1. SnMnNa₂Cl₆ in R3: PET-OMat-S (machine-learned potential) unit cell volume (hexagonal axes) 785.7 Å³, number of formula units Z 3
2. Al₇Au₂Y₃ in R3̄m: PBEsol unit cell volume (hexagonal axes, Z = 3) 682.2 Å³
3. pyrite-type IrS₂: HSE12+SOC unit cell volume 182.8 Å³, number of formula units Z 4
4. CdHg₃K₈Te₄ in Pm3̄m: r2SCAN+rVV10 unit cell volume 553.4 Å³, number of formula units Z 1
5. NiLaAsO in P4/nmm: PBE unit cell volume 141.3 Å³, number of atoms in the cell 8
6. Pd₅Fe in P6̄2m: r²SCAN unit cell volume 87.60 Å³, number of atoms in the cell 6, volume per atom 14.60 Å³
7. GaPd₆Ca₂ in C2/m: PBEsol unit cell volume (18 atoms) 317.4 Å³
8. GaAuGeTe₄ in Aem2: PET-MAD-S 1.6 (machine-learned potential) unit cell volume 876.3 Å³, number of formula units Z 4
9. Bi₂CuMg₄Sb₃ in Pm: PET-OMAD-S (machine-learned potential) unit cell volume 287.4 Å³, number of atoms in the cell 10
10. Tl2Ra3O5Cl2 in I4/mmm: r²SCAN unit cell volume (Z = 2) 506.6 Å³
11. CoRh₂Ta in Ama2: PBEsol unit cell volume 214.9 Å³, number of atoms in the cell 16, volume per atom 13.43 Å³
12. BiRh₂Hf₂As in P4̄m2: r²SCAN unit cell volume 120.2 Å³, number of atoms in the cell 6, volume per atom 20.03 Å³
13. Ti3Si in I4/mmm: HSE06 unit cell volume (Z = 2) 124.4 Å³, volume per atom 15.54 Å³
14. Fe₄K₃Cl₁₂ in P1: r2SCAN+U+rVV10 unit cell volume (19 atoms) 480.3 Å³, volume per atom 25.28 Å³
15. NiSe₂O₆ in P2₁/c: r2SCAN+U unit cell volume 234.4 Å³, number of atoms in the cell 18
16. Lu₃GeS₂ in P3̄m1: HSE06 unit cell volume (Z = 1) 128.0 Å³, volume per atom 21.33 Å³
17. Au6CdBi in Pmm2: PBEsol unit cell volume 149.7 Å³, number of atoms in the cell 8
18. V₂AtBr₅ in C2: r2SCAN+U+rVV10 unit cell volume (16 atoms) 486.1 Å³
19. LaBaS₂ in C2/m: r²SCAN unit cell volume (8 atoms) 229.7 Å³
20. Cd₄SO₃ in Pm3̄m: RPBE unit cell volume 128.7 Å³, number of formula units Z 1, volume per atom 16.09 Å³
21. TaBSe in R3̄m: optB86b-vdW unit cell volume (hexagonal axes, Z = 6) 270.5 Å³
22. tysonite LaF₃ in P3̄c1: r²SCAN unit cell volume (24 atoms) 328.6 Å³
23. GeCN₂ in P6₃/mmc: WC unit cell volume 107.5 Å³, number of atoms in the cell 8
24. Sr₂H₃ in P6₃/mmc: r²SCAN unit cell volume (Z = 4) 340.8 Å³